Calculated properties

- Ge1 Ir1 Yb1 (Pnma, orthorhombic): r2SCAN Yb 5d electron count per atom (filled states) 2.0, barycentre of the filled part of the Yb 5d band referenced to the Fermi energy -3.63 eV, Yb 4f electron count per atom (filled states) 13.5, barycentre of the filled part of the Yb 4f band referenced to the Fermi energy -0.76 eV, Ir 5d electron count per atom (filled states) 8.0, barycentre of the filled part of the Ir 5d band referenced to the Fermi energy -2.79 eV
- Au3 Ba2 O6 Y1 (P4/mmm, tetragonal): r2SCAN mass per unit volume 8.255 g/cm³, mean nearest-neighbour distance 2.229 angstrom, unit-cell parameter a 4.102 angstrom, unit-cell edge length c 12.55 angstrom, average distance from the Au site to the atoms in its nearest-neighbour shell 2.049 angstrom
- cubic Sc<sub>2</sub>O<sub>3</sub>, carbon replacing oxygen: r2SCAN with HSE06 band edges number of unpaired electrons in the -2 charge state 0.00
- PdC<sub>6</sub>N<sub>4</sub>H<sub>8</sub>Cl<sub>2</sub> (P-1, triclinic): r2SCAN+rVV10 m<sub>e</sub>* (DOS) 7.2 m0, CB effective density of states at 300 K 4.8e+20 cm^-3, energy separation to the next conduction band 1.63 eV, effective mass (holes) 4.6 m0, valence band DOS mass 9.6 m0, effective DOS N<sub>v</sub> (T = 300 K) 7.5e+20 cm^-3
- NaNd2OsO6 (P21/c): r2SCAN rms atomic displacement of sodium per Cartesian direction at 0 K 0.055 angstrom, rms atomic displacement of neodymium per Cartesian direction at 0 K 0.033 angstrom, rms atomic displacement of osmium per Cartesian direction at 0 K 0.026 angstrom, rms atomic displacement of oxygen per Cartesian direction at 0 K 0.057 angstrom
- Ta3Fe4Ga (R-3m): r2SCAN Ga 4p electron count per atom (filled states) 2.7, barycentre of the filled part of the Ga 4p band referenced to the Fermi energy -3.67 eV
- TiNi6Ge (Fm-3m): r2SCAN shear modulus G 99 GPa, E-modulus 257 GPa
- Cs6 Nb1 Po8 Ta1 (P-43m, cubic): SCAN electron band mass 0.86 m0
- C1 In2 La6 O1 (Fm-3m, cubic): r2SCAN spectral reflectance R(λ) at 450 nm 48 %, spectral reflectance R(λ) at 550 nm 48 %, spectral reflectance R(λ) at 633 nm 57 %, spectral reflectance R(λ) at 650 nm 57 %
- Ni3PdTl8 (Pm-3m): r2SCAN minimum optical phonon frequency ω<sub>min</sub> at the Γ point (imaginary modes negative) 25.53 cm-1
- Ir2 Mo1 Nb1 (P4/mmm, tetragonal): r2SCAN interband imaginary permittivity ε″ at 3 eV 29, interband imaginary permittivity ε″ at 5 eV 14
- Nd3Ir4Sn13 (Pm-3n): r2SCAN Nd 5d electron count per atom (filled states) 2.3, barycentre of the filled part of the Nd 5d band referenced to the Fermi energy -2.91 eV, Ir 5d electron count per atom (filled states) 8.2, barycentre of the filled part of the Ir 5d band referenced to the Fermi energy -3.14 eV, Sn 5s electron count per atom (filled states) 1.5, barycentre of the filled part of the Sn 5s band referenced to the Fermi energy -7.48 eV
- Bi1 Ga1 Pd6 (P4/mmm, tetragonal): r2SCAN C<sub>abs</sub>/V of a small sphere in water (400–700 nm) 11 μm²/μm³, C<sub>abs</sub>/V of a small sphere in water (700–1350 nm) 2.6 μm²/μm³
- CoZn (Pmmn): PBEsol+DMFT largest screened d-shell local moment in the paramagnetic phase 0.615 Bohr magnetons, max. d-shell μ<sub>inst</sub> 1.490 Bohr magnetons, mass enhancement factor 2.092
- Fe1 Ir2 Rh1 (P4/mmm, tetragonal): r2SCAN PDOS(E<sub>F</sub>) of iron 3d orbitals per eV per atom of Fe 0.55, PDOS(E<sub>F</sub>) of rhodium 4d orbitals per eV per atom of Rh 0.92, PDOS(E<sub>F</sub>) of iridium 5d orbitals per eV per atom of Ir 0.89
- Ag1 Cu1 Se1 Si1 Te3 Zn1 (P1, triclinic): PBEsol bulk modulus B 57 GPa